compound; space group; case; functional; result
Ca5ZnO6; C2/m; Ni on Zn's site, in the growth that favours it most; r²SCAN with HSE06 band edges; ΔHf (EF = E_VBM + Eg/2) 0.00 eV
Mg₂FeTeO₆; P1, no. 1; -; HSE06 hybrid DFT; "optical dielectric constant 3.60; real part of the refractive index 1.90; refractive index anisotropy (Δn) 0.028; reflectance in the transparent region below the gap 0.096; electronic contribution to the polarizability 12.0 Å³ per formula unit"
Hf2CoSi2; C2/m; (11-2) surface; r2SCAN meta-GGA; vacuum work function 4.31 eV
LaMgNi₂Ge₂; P3̄m1, no. 164; -; r2SCAN meta-GGA; "unscreened plasma frequency 4.40 eV; RMS Fermi velocity 4.53 ×10⁵ m/s; figure of merit ρ0λ 12.4 ×10⁻¹⁶ Ω m²; minimum plasma frequency 3.57 eV; maximum Drude plasma frequency 4.76 eV; ρ × λ (best axis) 10.5 ×10⁻¹⁶ Ω m²"
La₂Zr₂O₅S₂; I4/mmm, no. 139; -; HSE06 hybrid DFT; "calculated Eg^dir 3.27 eV; calculated E_gap with SO coupling 3.22 eV"
K₂NiRh₂O₆; C2/m, no. 12; -; r²SCAN+U; asymptotic Curie temperature 9.5 K
h-ZrRuAs; -; -; r2SCAN meta-GGA; V/N 16.4 Å³ per atom
β-GeS2; P21/c; S vacancy, site 4e at 0.33 0.03 0.8, in the growth that favours it most; r²SCAN+rVV10 with HSE06 band edges; "defect formation energy ΔHD,q (q = +2, EF = EV) -0.33 eV; defect formation energy ΔHD,q (q = +1, EF = EV) 0.96 eV; defect formation energy ΔHD,q (q = 0, EF = EV) 0.91 eV; defect formation energy ΔHD,q (q = -1, EF = EV) 3.56 eV; defect formation energy ΔHD,q (q = -2, EF = EV) 6.47 eV"